{"compound": "GaAl3N4", "space_group": "Pm", "method": "DFT (PBEsol)", "cell volume [Å³]": 85.51, "number of atoms in the cell": 8}
{"compound": "GaEuGe", "space_group": "P63/mmc, No. 194", "method": "SevenNet-0 (machine-learned potential)", "unit cell volume (12 atoms) [Å³]": 285.7, "volume per atom [Å³]": 23.81}
{"compound": "TiZrHf6", "space_group": "Amm2, No. 38", "method": "r2SCAN meta-GGA", "cell volume [Å³]": 350.4, "number of formula units Z": 2}
{"compound": "Al7Ir", "space_group": "Pmmm, No. 47", "method": "GAM", "cell volume V (8 atoms) [Å³]": 118.6, "volume per atom [Å³]": 14.83}
{"compound": "CaSr3S2O2", "space_group": "Cmmm, No. 65", "method": "r2SCAN+D3(BJ)-ATM", "unit-cell volume [Å³]": 350.2, "number of formula units Z": 2}
{"compound": "MgCa2P2", "space_group": "Ibam, No. 72", "method": "r2SCAN meta-GGA", "cell volume V (Z = 4) [Å³]": 472.8, "volume per atom [Å³]": 23.64}
{"compound": "Cd2HgZn3S6", "space_group": "P3m1", "method": "MACE-MPA-0+D3(BJ) (machine-learned potential)", "unit cell volume [Å³]": 268.5, "number of formula units Z": 1, "volume per atom [Å³]": 22.38}
{"compound": "MoW3Te8", "space_group": "P-6m2, No. 187", "method": "optB88-vdW", "unit cell volume [Å³]": 328.3, "number of formula units Z": 1, "volume per atom [Å³]": 27.36}
{"compound": "low quartz (silica)", "method": "PET-OMAD-S (machine-learned potential)", "conventional cell volume (9 atoms) [Å³]": 116.0}
{"compound": "Ir5Hf2Ge", "space_group": "Pbam, No. 55", "method": "r2SCAN meta-GGA", "cell volume V (Z = 2) [Å³]": 246.6}
{"compound": "MoTiSeS", "space_group": "P3m1, No. 156", "method": "DFT (PBE)", "conventional cell volume [Å³]": 63.06, "number of formula units Z": 1}
{"compound": "GaZn3Ba2", "space_group": "Pmm2, No. 25", "method": "HISS", "cell volume (Z = 1) [Å³]": 174.4}
{"compound": "W2Si3Ge", "space_group": "Amm2, No. 38", "method": "MACE-MPA-0 (machine-learned potential)", "conventional cell volume [Å³]": 167.0, "number of formula units Z": 2}
{"compound": "Sn3STe2", "space_group": "I4/mmm, No. 139", "method": "DFT (PBE)", "volume of the conventional unit cell (12 atoms) [Å³]": 362.1}
{"compound": "Li2WO6Te", "space_group": "P21/c, No. 14", "method": "vdW-DF-cx", "unit-cell volume (40 atoms) [Å³]": 484.8}
{"compound": "Pt2PdCs2Se4", "space_group": "Fmmm, No. 69", "method": "rev-vdW-DF2", "conventional cell volume [Å³]": 1056, "number of atoms in the cell": 36, "volume per atom [Å³]": 29.32}
{"compound": "Fe3Mn", "space_group": "Pm-3n, No. 223", "method": "HSE06 hybrid DFT", "conventional cell volume [Å³]": 109.3, "number of atoms in the cell": 8, "volume per atom [Å³]": 13.66}
{"compound": "Al5P2As2Bi", "space_group": "R3m, No. 160", "method": "r2SCAN meta-GGA", "unit cell volume (hexagonal axes) [Å³]": 704.9, "number of atoms in the cell": 30}
{"compound": "PbK2ClF6", "space_group": "Fm-3m, No. 225", "method": "r2SCAN meta-GGA", "volume of the conventional unit cell (40 atoms) [Å³]": 852.6}
{"compound": "NiZrSi2", "space_group": "P4/mmm, No. 123", "method": "DFT (PBE)", "volume of the unit cell (Z = 1) [Å³]": 58.44}
{"compound": "NdCsS2", "space_group": "P63/mmc, No. 194", "method": "CHGNet 0.3.0 (machine-learned potential)", "unit-cell volume [Å³]": 254.7, "number of atoms in the cell": 8, "volume per atom [Å³]": 31.83}
{"compound": "ZnLi2O2", "space_group": "I-42d, No. 122", "method": "r2SCANh", "unit cell volume [Å³]": 203.6, "number of atoms in the cell": 20}
{"compound": "HfSSe", "space_group": "P21/m, No. 11", "method": "PBE+D3(BJ)", "cell volume [Å³]": 138.2, "number of atoms in the cell": 6}
{"compound": "HfZrSn2O6", "space_group": "Pc", "method": "r2SCAN+rVV10", "unit cell volume (20 atoms) [Å³]": 277.0, "volume per atom [Å³]": 13.85}